DFT results

## Rb6Si2O7 in P21/c, no. 14, CB electrons
HSE06+SOC results
highest power factor normalised by the relaxation time at 300 K: 2.7 ×10¹⁰ W/(m K² s)
highest power factor normalised by the relaxation time at 600 K: 7.5 ×10¹⁰ W/(m K² s)
highest power factor normalised by the relaxation time at 900 K: 14 ×10¹⁰ W/(m K² s)

## Ti6NiSn2 in P-62m
r2SCAN results
E_form: -0.35 eV atom⁻¹

## InGaNSb in Pm, on the lattice of InGaNAs
HSE06 results
average DOS within approximately ±0.2 eV of the Fermi level: 0.229 states/eV per atom

## CoGa2Se4 in P-3m1, no. 164
r²SCAN+rVV10 results
theoretical width of the forbidden gap in the insulating spin sub-band: 1.15 eV

## Fm-3m Au(111) on Pmn21 Cu2ZnSiS4(110)
r²SCAN+rVV10 with HSE06 band edges results
remark: this method failed a lab check: a barrier's change between two metals on one substrate
n-SBH: 1.79 eV
p-SBH: 0.91 eV

## AgAl in Cmmm, no. 65
r2SCAN results
mass density: 5.824 g/cm³
mean NN distance: 2.717 angstrom
a: 5.511 angstrom
unit-cell edge length b: 9.543 angstrom
lattice constant c: 4.387 angstrom
average of the 6 shortest interatomic distances from the Al site: 2.725 angstrom

## tantalum(IV) oxide (TaO2) in Pbca, no. 61
r2SCAN results
N(E_F): 0.049 per eV per atom

## La5Y4Mg in P4/mmm, no. 123
r2SCAN results
resistivity–mean free path product along the worst axis: 196 ×10⁻¹⁶ Ω m²

## PtCoO2 (0001) on SrMg (111), fit 4
r²SCAN+rVV10 results
ideal work of separation: 4.47 J/m²
smallest cross-interface atomic separation: 1.99 angstrom
Φ(film) − Φ(substrate): 4.84 eV

## GdCuO2 in P63/mmc, no. 194, -2% biaxial strain parallel to (0001)
PBEsol results
lowest zone-centre optic mode frequency (negative when imaginary): 28.61 1/cm

## CaRh2O4 in Pnma, no. 62
HSE06 results
theoretical electronic band gap: 2.78 eV

## Ca2Cu2AsSb (11-20) surface in P-6m2, no. 187, 4.3 Å thick film
HSE06 results
surface ionization energy: 4.36 eV

## C3H6AuIN2S in P21/c, no. 14
r²SCAN+rVV10 results
electron effective mass m*: 2.90 mₑ

## V3CrMn4 in P4/mmm
r2SCAN results
real relative permittivity (n² − k²) at 633 nm: 2.1
imaginary part of the dielectric constant at a wavelength of 633 nm: 19

## Na3Y(CO3)3 in Ama2, no. 40
r2SCAN results
rate of change of the band gap with pressure: 45.5 meV/GPa
theoretical V(dE_g/dV): -3.13 eV
K: 68.7 GPa

## SrMgHf2O6 in P42/nmc, no. 137, spin-restricted
r²SCAN+U results
average volume per atom: 12.4 Å3/atom